DFT results

When chiral clathrate Ba6Ge25 is calculated with RPBE, the unit cell volume (124 atoms) is 3368 Å³.
When FrLuSe2 (R-3m) is calculated with GGA-PBEsol, the unit cell volume (hexagonal axes) is 369.2 Å³ and the number of formula units Z is 3.
When the W-Ir compound W3Ir (P63/mmc) is calculated with r²SCAN, the unit cell volume is 124.0 Å³, the number of formula units Z is 2 and the volume per atom is 15.50 Å³.
When cesium gold copper arsenide (Cs4AuCuAs2) (C2/m) is calculated with PET-MAD-S 1.6 (machine-learned potential), the unit cell volume (Z = 2) is 576.1 Å³.
We ran OFR2 on ordered Ge0.75Si0.25 (Imm2) and found that its unit cell volume is 348.9 Å³ and its number of atoms in the cell is 16.
We ran HSE on the Nb-In compound Nb8In (Fmmm) and found that its unit cell volume is 655.2 Å³, its number of formula units Z is 4 and its volume per atom is 18.20 Å³.
When BeCd4Se3Te2 (Imm2) is calculated with MACE-MPA-0 (machine-learned potential), the unit cell volume is 594.0 Å³ and the number of atoms in the cell is 20.
When the Ag-Cu-In compound Ag4CuIn (Amm2) is calculated with r²SCAN, the unit cell volume is 206.0 Å³, the number of formula units Z is 2 and the volume per atom is 17.17 Å³.
When ordered Ga0.5Al1.5NAs (P-4m2) is calculated with WC, the unit cell volume is 129.0 Å³ and the number of atoms in the cell is 8.
We ran r²SCAN on the Mo-Pd-Rh compound MoPdRh7 (Imm2) and found that its unit cell volume (18 atoms) is 251.9 Å³ and its volume per atom is 14.00 Å³.
We ran r²SCAN on CaZnO2 (R-3m) and found that its unit cell volume (hexagonal axes) is 138.5 Å³ and its number of formula units Z is 3.
We ran r2SCAN+rVV10 on potassium zinc hydride (K3ZnH5) (I4/mcm) and found that its unit cell volume (Z = 4) is 603.7 Å³ and its volume per atom is 16.77 Å³.
We ran HSE on the Zr-Nb compound ZrNb2 (Fmmm) and found that its unit cell volume (Z = 4) is 235.9 Å³.
When Rb2SnCl6 (Fm-3m) is calculated with r2SCAN+rVV10, the unit cell volume is 1005 Å³ and the number of formula units Z is 4.
When calcium silver arsenide (CaAgAs) (P63/mmc) is calculated with PET-MAD-S 1.6 (machine-learned potential), the unit cell volume is 134.4 Å³, the number of atoms in the cell is 6 and the volume per atom is 22.40 Å³.
We ran optB88-vdW on Mo2S3Se (P3m1) and found that its unit cell volume is 115.2 Å³ and its number of formula units Z is 1.
We ran r2SCAN+rVV10 on KP2HS6 (C2/c) and found that its unit cell volume is 991.2 Å³, its number of atoms in the cell is 40 and its volume per atom is 24.78 Å³.
We ran HSEsol on the Y-Ag-Au-In compound Y3AgAuIn (I4/mmm) and found that its unit cell volume is 572.1 Å³, its number of atoms in the cell is 24 and its volume per atom is 23.84 Å³.
When barium magnesium platinum oxide (BaMgPt2O6) (Pnma) is calculated with r²SCAN, the unit cell volume (Z = 8) is 1022 Å³ and the volume per atom is 12.77 Å³.
We ran r2SCAN+rVV10 on Mg2Ge3O8 (C2/m) and found that its unit cell volume is 266.5 Å³ and its number of atoms in the cell is 26.
We ran GGA-PBEsol on BeSiP2 (I-42d) and found that its unit cell volume (16 atoms) is 263.9 Å³.
When strontium bismuth sulfide (SrBi2S6) (P-31m) is calculated with SCAN, the unit cell volume is 252.6 Å³ and the number of formula units Z is 1.
We ran r²SCAN on ThZr5C4N2 (P21/m) and found that its unit cell volume is 328.6 Å³, its number of atoms in the cell is 24 and its volume per atom is 13.69 Å³.
When ordered Hg0.75Zn0.25Se (I-42m) is calculated with Stillinger-Weber (force field), the unit cell volume is 427.5 Å³, the number of atoms in the cell is 16 and the volume per atom is 26.72 Å³.